Formula	Symmetry	Theory	Remark	Total magnetic moment [μB per formula unit]
CoIn7O28V8	P1	r2SCAN+U	the magnetic order is undecided	0.00